DFT results

AuFrS (Cmcm)
functional: PBEsol
cell volume (Z = 4): 454.3 Å³
volume per atom: 37.86 Å³

GaO3Sc (R-3)
functional: r²SCAN
unit-cell volume (hexagonal axes): 319.1 Å³
number of atoms in the cell: 30
volume per atom: 10.64 Å³

In3PdZn4 (P4/mmm)
functional: LDA
cell volume V (8 atoms): 140.7 Å³
volume per atom: 17.59 Å³

Se3W (P21/c)
functional: PET-MAD-S 1.6 (machine-learned potential)
remark: doubtful
cell volume V (32 atoms): 723.2 Å³

Li2MgTeSe4 (Imma)
functional: r²SCAN
conventional cell volume: 690.9 Å³
number of formula units Z: 4

Yb(CO3)(OH) (P212121)
functional: r²SCAN
unit-cell volume (28 atoms): 279.2 Å³

CaGe4LaMn4 (P4/mmm)
functional: HSE03
remark: doubtful
volume of the conventional unit cell (Z = 1): 205.0 Å³
volume per atom: 20.50 Å³

NbRu2Ta (I4/mmm)
functional: PET-MAD-S 1.6 (machine-learned potential)
remark: doubtful: it relaxed to a cell whose proportions differ from the given one's by over 8%
unit cell volume: 126.3 Å³
number of formula units Z: 2
volume per atom: 15.78 Å³

Mn4Mo5Nb (P4/mmm)
functional: PET-OMat-S (machine-learned potential)
volume of the conventional unit cell (Z = 1): 141.9 Å³

Co4InS8 (F-43m)
functional: PET-OMat-S (machine-learned potential)
unit cell volume (Z = 4): 939.7 Å³

AsBaPRu2 (I4mm)
functional: HSE12s
volume of the unit cell (Z = 2): 202.5 Å³

Ag2BiLi3NaSb (P-4m2)
functional: r²SCAN
volume of the conventional unit cell (Z = 1): 158.1 Å³